- trigonal Ti4CBi2N (P-3m1, trigonal): DFT (r2SCAN) per-atom electron population of the occupied Bi(6p) states 3.4, DOS-weighted average of E − EF over occupied Bi 6p states -3.66 eV, per-atom electron population of the occupied N(2p) states 4.2, DOS-weighted average of E − EF over occupied N 2p states -5.40 eV
- tetragonal NbCo3Ge2 (P4/mmm, tetragonal): PBEsol+DMFT largest screened d-shell local moment in the paramagnetic phase 0.279 Bohr magnetons, largest instantaneous d-shell moment m_inst 1.730 Bohr magnetons, effective mass enhancement 1.494
- monoclinic Ni2Ga2O5 (C2/m, monoclinic): r2SCAN+U calculated lowest direct bandgap 2.77 eV
- tetragonal Fe5SiB2 (I4/mcm, tetragonal): DFT (r2SCAN) pressure derivative of the highest mode frequency 2.4 cm-1/GPa, Grüneisen parameter γi of the highest-wavenumber mode 0.77, γ_min for phonon modes with ω ≥ 50 cm-1 0.77, modulus of volume elasticity 205 GPa
- La2ScInO (P4/mmm): DFT-PBEsol (remark: without LO-TO splitting) highest optical phonon frequency at Γ 378 cm-1
- HfZrO4 (Pc), vacancy of Hf next to a vacancy of O, an ordered alloy: hybrid DFT (HSE06) (remark: v_Hf–v_O(-6) may not be converged) net spin moment at charge -6 0 Bohr magnetons
- titanium ditelluride/monolayer tin selenide contact: r2SCAN+rVV10 unrelaxed interfacial cleavage energy 0.346 J m⁻², interlayer spacing at the contact 3.37 angstrom, contact work function 5.03 eV, vacuum-level shift ΔE_vac upon sheet adsorption -0.318 eV
- TlPb4Sb3O13 (R3m): DFT (r2SCAN) avg. Bader vol. (Tl) 15.4 Å^3, avg. Bader vol. (Pb) 21.8 Å^3, avg. Bader vol. (Sb) 9.0 Å^3, avg. Bader vol. (O) 13.5 Å^3
- orthorhombic Mg6Rh5Ag (Cmmm, orthorhombic): DFT (r2SCAN) imaginary part of the interband dielectric function at 3 eV 8.5, imaginary part of the interband dielectric function at 5 eV 5.2
- monoclinic Tl2HgNp3O12 (C2/m, monoclinic): r2SCAN shifted to the HSE06 gap calculated E_onset − Eg 0.62 eV, direct absorption edge (α = 10 μm⁻¹) 3.74 eV, direct-transition absorption coefficient α(589 nm) 0.00 per μm, ideal PCE at 0.5 μm absorber thickness (direct transitions only) 2.3 %
- orthorhombic AgGaSeS (I2_12_12_1, orthorhombic): DFT (r2SCAN) (remark: signs depend on the cell's orientation) electronic EO coefficient r41^el 2.10 pm/V, electronic EO coefficient r63^el 2.07 pm/V, electronic EO coefficient r52^el 2.16 pm/V
- monoclinic Tl3MnAl2Te6 (C2/m, monoclinic): r2SCAN+rVV10 partial DOS of Tl 6s states at EF per eV and Tl atom 0.10, partial DOS of Tl 6p states at EF per eV and Tl atom 0.081, partial DOS of Mn 3d states at EF per eV and Mn atom 0.36, partial DOS of Al 3p states at EF per eV and Al atom 0.026, partial DOS of Te 5s states at EF per eV and Te atom 0.009, partial DOS of Te 5p states at EF per eV and Te atom 0.41
- monoclinic Ag2CdSiSeS3 (Cm, monoclinic): r2SCAN+rVV10 lowest zone-centre optical mode frequency 31 cm-1, highest optical phonon frequency for q → 0 including the nonanalytic term 533 cm-1
- rhombohedral LiNaPb2Cl6 (R3, rhombohedral): SevenNet-l3i5 (machine-learned potential) heat of formation -1.45 eV atom⁻¹
- orthorhombic Te2SeO7 (Pmn2_1, orthorhombic), Sb substituting for Te (SbTe), atomic chemical potentials pinned by the products of host decomposition: r2SCAN+rVV10 with HSE06 band edges formation energy with the Fermi level at midgap 0.69 eV
- orthorhombic FeSe2: RPBE longitudinal elastic wave velocity 5.70 km/s, transverse sound velocity vt 3.55 km/s, Debye temperature 450 K; vs experiment: Debye temperature 366 K (calorimetric, low-temperature limit)